Computed values

With r2SCAN+rVV10, we obtain for indium tin bromide (In2Sn3Br8) (C2/m) a unit-cell volume (Z = 2) of 924.8 Å³ and a volume per atom of 35.57 Å³.
Calculations on InAsO4 (P3121) with DFT-r2SCAN yield a unit-cell volume of 268.2 Å³ and a number of atoms in the cell of 18.
Calculations on Ge5C (P3m1) with DFT-r2SCAN yield a cell volume of 115.3 Å³ and a number of atoms in the cell of 6.
Calculations on indium copper phosphide (In2CuP) (Cmcm) with PET-OMat-S (machine-learned potential) yield a unit cell volume (16 atoms) of 350.1 Å³ and a volume per atom of 21.88 Å³.
With DFT-r2SCAN, we obtain for CaAg4Al (Cmmm) a unit cell volume of 240.6 Å³ and a number of formula units Z of 2.
With r2SCAN+rVV10, we obtain for strontium indium phosphide (Sr3InP3) (Cmce) a conventional cell volume (56 atoms) of 1584 Å³ and a volume per atom of 28.29 Å³.
Calculations on double perovskite La2MnFeO6 (P21/c) with DFT-r2SCAN yield a cell volume of 242.0 Å³ and a number of formula units Z of 2.
With DFT-PBEsol, we obtain for intermetallic Li3Al2Bi2 (C2/m) a unit-cell volume of 320.1 Å³ and a number of atoms in the cell of 14.
Calculations on Ge4Mo3N9 (P-6m2) with DFT-r2SCAN yield a volume of the conventional unit cell of 180.6 Å³ and a number of atoms in the cell of 16.
Calculations on Cd4Br3Cl5 (P-3m1) with HSEsol yield a volume of the conventional unit cell (48 atoms) of 1346 Å³ and a volume per atom of 28.04 Å³.
With rev-vdW-DF2, we obtain for copper(II) chloride (Pnnm) a conventional cell volume of 135.5 Å³ and a number of atoms in the cell of 6.
With r2SCANh, we obtain for Ca8HgGe15O40 (Pm) a unit cell volume (64 atoms) of 699.5 Å³.
Calculations on Hf6ON (R-3) with DFT-r2SCAN yield a cell volume V (hexagonal axes) of 414.0 Å³ and a number of formula units Z of 3.
With DFT (LDA), we obtain for barium europium titanium oxide (BaEuTi2O6) (I-42m) a unit cell volume of 234.6 Å³ and a number of formula units Z of 2.
Calculations on Li2ZnMn3O8 (P213) with DFT-r2SCAN yield a unit cell volume of 541.0 Å³, a number of atoms in the cell of 56 and a volume per atom of 9.660 Å³.
With CHGNet 0.3.0 (machine-learned potential), we obtain for intermetallic UIr (P21/c) a unit-cell volume of 325.4 Å³, a number of formula units Z of 8 and a volume per atom of 20.34 Å³.